{"compound": "Nb₂ZrZnO₈", "space_group": "P2", "system": "Nb_Zr", "method": "DD-RSH-CAM", "(+1/0) charge transition level above the VBM [eV]": 4.29, "donor ionization energy (+1/0) [eV]": 1.53, "acceptor ionization energy (0/-1) [eV]": 4.91, "(0/-1) charge transition level below the CBM [eV]": 0.91}
{"compound": "MgO", "space_group": "Fm-3m", "system": "B on Mg's site next to Na on Mg's site", "method": "PBE0", "(+1/0) charge transition level above the VBM [eV]": 0.70, "acceptor ionization energy (0/-1) [eV]": 6.73, "(-1/-2) charge transition level above the VBM [eV]": 6.81}
{"compound": "NbLaCa₂O₆", "space_group": "R3", "system": "W_Nb", "method": "DFT-HSE06", "(+1/0) charge transition level above the VBM [eV]": 3.90, "donor ionization energy (+1/0) [eV]": 1.42, "acceptor ionization energy (0/-1) [eV]": 4.47, "(0/-1) charge transition level below the CBM [eV]": 0.86, "(-1/-2) charge transition level above the VBM [eV]": 4.99, "(-1/-2) charge transition level below the CBM [eV]": 0.33}
{"compound": "amorphous Al2O3", "system": "Pd on Al's site, mean over sites", "method": "DFT-HSE06", "remark": "this method failed its lab check; a learned potential made the glass", "(+1/0) charge transition level above the VBM [eV]": 1.16, "donor ionization energy (+1/0) [eV]": 4.30, "acceptor ionization energy (0/-1) [eV]": 2.16, "(0/-1) charge transition level below the CBM [eV]": 3.30, "(-1/-2) charge transition level above the VBM [eV]": 3.65, "(-1/-2) charge transition level below the CBM [eV]": 1.81}
{"compound": "Zn₂Si₂As₃P", "space_group": "C2", "system": "Al_Zn", "method": "r2SCAN with HSE06 band edges", "(+1/0) charge transition level above the VBM [eV]": 1.76, "donor ionization energy (+1/0) [eV]": 0.03}
{"compound": "BiAsO4", "space_group": "P21/c", "system": "interstitial As", "method": "DFT-HSE06", "acceptor ionization energy (0/-1) [eV]": 3.31, "(0/-1) charge transition level below the CBM [eV]": 1.51}
{"compound": "Ca₅BaTe₆", "space_group": "C2/m", "system": "Mn_Ca, 2d site at (0, 0.5, 0.5)", "method": "r2SCAN+rVV10 with HSE06 band edges", "(+1/0) charge transition level above the VBM [eV]": 0.07, "donor ionization energy (+1/0) [eV]": 2.19}
{"compound": "MgGe2O5", "space_group": "P-1", "system": "Mg on Ge's site, site 1b at 0 0 0.5", "method": "r2SCAN with HSE06 band edges", "(-1/-2) charge transition level above the VBM [eV]": 1.63, "(-1/-2) charge transition level below the CBM [eV]": 3.03}
{"compound": "wurtzite-stannite CdCu₂GeS₄", "space_group": "Pmn2₁", "system": "F_S, 2a site at (0, 0.35, 0.9)", "method": "DFT-HSE06", "(+1/-1) charge transition level above the VBM [eV]": 1.15, "(+1/-1) charge transition level below the CBM [eV]": 0.53}
{"compound": "bixbyite In₂O₃", "space_group": "Ia3̄", "system": "(Zr_In + C_O) complex", "method": "DFT-HSE06", "remark": "the host may rearrange around C_O–Zr_In(+5); C_O–Zr_In(+5) may not be converged; C_O–Zr_In(+2) has rearranged away from the named sites", "(+5/+2) charge transition level above the VBM [eV]": 1.96, "(+5/+2) charge transition level below the CBM [eV]": 0.64}
{"compound": "calcite-type InBO₃", "system": "Oᵢ", "method": "r2SCAN with HSE06 band edges", "(-1/-2) charge transition level above the VBM [eV]": 2.90, "(-1/-2) charge transition level below the CBM [eV]": 1.80}
{"compound": "PrBO₃", "space_group": "Pnma", "system": "Hᵢ", "method": "r2SCAN with HSE06 band edges", "remark": "4f levels left out", "(+1/-1) charge transition level above the VBM [eV]": 3.92, "(+1/-1) charge transition level below the CBM [eV]": 2.42}
{"compound": "K₂CdSe₂O₆", "space_group": "R3̄m", "system": "V_O", "method": "DD-RSH-CAM", "(+2/+1) charge transition level above the VBM [eV]": 0.63, "(+2/+1) charge transition level below the CBM [eV]": 6.92, "(+1/0) charge transition level above the VBM [eV]": 3.54, "donor ionization energy (+1/0) [eV]": 4.02}
{"compound": "MoErO₄F", "space_group": "P2₁/c", "system": "O_F", "method": "r2SCAN with HSE06 band edges", "remark": "4f levels left out", "acceptor ionization energy (0/-1) [eV]": 2.22, "(0/-1) charge transition level below the CBM [eV]": 3.02}
{"compound": "Cs4Mg3H10", "space_group": "Cmce", "system": "K on Cs's site, site 8f at 0 0.05 0.36", "method": "DD-RSH-CAM", "remark": "further charges may be stable", "(+2/0) charge transition level above the VBM [eV]": 2.10, "(+2/0) charge transition level below the CBM [eV]": 3.55}
{"compound": "hexagonal La2O3", "space_group": "P-3m1", "system": "Si on La's site next to Zr on La's site", "method": "DFT-HSE06", "remark": "the host may rearrange around Si_La–Zr_La(+3)", "(+3/+2) charge transition level above the VBM [eV]": 0.46, "(+3/+2) charge transition level below the CBM [eV]": 4.85}
{"compound": "Cu₂Sr₄O₇", "space_group": "P2₁/c", "system": "V_O, Wyckoff 4e, x = 0.0, y = 0.51, z = 0.77", "method": "DFT-HSE06", "remark": "further charges may be stable", "(+1/0) charge transition level above the VBM [eV]": 1.46, "donor ionization energy (+1/0) [eV]": 0.71}
{"compound": "3C-SiC", "space_group": "F-43m", "system": "B on Si's site next to P on Si's site", "method": "DFT-HSE06", "remark": "at or just beyond a band edge in HSE06", "(+1/0) charge transition level above the VBM [eV]": -0.01, "donor ionization energy (+1/0) [eV]": 2.24}
{"compound": "magnesite (MgCO₃)", "space_group": "R3̄c", "system": "Oᵢ", "method": "r2SCAN with HSE06 band edges", "remark": "further charges may be stable", "(+1/0) charge transition level above the VBM [eV]": 1.03, "donor ionization energy (+1/0) [eV]": 6.14, "(0/-2) charge transition level above the VBM [eV]": 3.65, "(0/-2) charge transition level below the CBM [eV]": 3.51}
{"compound": "Cd₇MgO₈", "space_group": "P3m1", "system": "Cl_O, Wyck. 1b, frac. coords. 1/3 2/3 0.89", "method": "DFT-HSE06", "(+1/0) charge transition level above the VBM [eV]": 1.44, "donor ionization energy (+1/0) [eV]": 0.02}
{"compound": "Hf₂ON₂", "space_group": "I4/mmm", "system": "N_O", "method": "DD-RSH-CAM", "acceptor ionization energy (0/-1) [eV]": 1.66, "(0/-1) charge transition level below the CBM [eV]": 2.20}
{"compound": "zinc-blende GaAs", "space_group": "F-43m", "system": "interstitial Cl", "method": "r2SCAN with HSE06 band edges", "(+1/-1) charge transition level above the VBM [eV]": 0.95, "(+1/-1) charge transition level below the CBM [eV]": 0.41}
{"compound": "CdCsP₃O₉", "space_group": "Pnma", "system": "Cd_Cs", "method": "DFT-HSE06", "(+1/0) charge transition level above the VBM [eV]": 3.82, "donor ionization energy (+1/0) [eV]": 2.60, "acceptor ionization energy (0/-1) [eV]": 4.30, "(0/-1) charge transition level below the CBM [eV]": 2.12}
{"compound": "CaSr₃O₄", "space_group": "Cmmm", "system": "Oᵢ", "method": "DFT-HSE06", "(0/-2) charge transition level above the VBM [eV]": 3.08, "(0/-2) charge transition level below the CBM [eV]": 1.73}
{"compound": "Mo₃WSe₈", "space_group": "P6̄m2", "system": "V_Se, Wyckoff site 2h, x = 1/3, y = 2/3, z = 0.44", "method": "r2SCAN+rVV10 with HSE06 band edges", "acceptor ionization energy (0/-1) [eV]": 0.91, "(0/-1) charge transition level below the CBM [eV]": 0.46}
{"compound": "amorphous Hf₃₃.₃₃O₆₆.₆₇", "system": "Zr_Hf, averaged over sites", "method": "DFT-r2SCAN", "remark": "the same calculation in HSE06 failed its lab check; a learned potential made the glass", "(+1/0) charge transition level above the VBM [eV]": 0.26, "acceptor ionization energy (0/-1) [eV]": 4.14}
{"compound": "GeS₂", "space_group": "I4̄2d", "system": "P_S", "method": "r2SCAN with HSE06 band edges", "(+3/+1) charge transition level above the VBM [eV]": 0.36, "(+3/+1) charge transition level below the CBM [eV]": 3.34, "(+1/0) charge transition level above the VBM [eV]": 0.72, "donor ionization energy (+1/0) [eV]": 2.98, "acceptor ionization energy (0/-1) [eV]": 1.91, "(0/-1) charge transition level below the CBM [eV]": 1.79}
{"compound": "ScYO₂Se", "space_group": "P2₁/m", "system": "Mn_Sc", "method": "r2SCAN with HSE06 band edges", "(+1/0) charge transition level above the VBM [eV]": 0.05, "donor ionization energy (+1/0) [eV]": 3.20, "acceptor ionization energy (0/-1) [eV]": 1.17, "(0/-1) charge transition level below the CBM [eV]": 2.08}
{"compound": "Si-I", "system": "(Mnᵢ + B_Si) complex", "method": "DFT-HSE06", "remark": "at or just beyond a band edge in HSE06", "acceptor ionization energy (0/-1) [eV]": 1.24, "(0/-1) charge transition level below the CBM [eV]": -0.10}
{"compound": "amorphous Al₂₅Hf₁₂.₅O₆₂.₅", "system": "Co_Hf, averaged over sites", "method": "DFT-HSE06", "remark": "this method failed its lab check; a learned potential made the glass; the carrier often lies away from the defect", "(+1/0) charge transition level above the VBM [eV]": 1.05, "donor ionization energy (+1/0) [eV]": 4.68, "(+1/-1) charge transition level above the VBM [eV]": 1.04, "(+1/-1) charge transition level below the CBM [eV]": 4.69}
{"compound": "ZnCdS₂", "space_group": "Pna2₁", "system": "In_Cd", "method": "DFT-HSE06", "remark": "further charges may be stable", "(+1/0) charge transition level above the VBM [eV]": 2.65, "donor ionization energy (+1/0) [eV]": 0.03}
{"compound": "molybdenite (MoS₂)", "space_group": "P6₃/mmc", "system": "Rh_Mo", "method": "DFT-HSE06", "(+1/0) charge transition level above the VBM [eV]": 0.31, "donor ionization energy (+1/0) [eV]": 1.14, "acceptor ionization energy (0/-1) [eV]": 0.71, "(0/-1) charge transition level below the CBM [eV]": 0.74}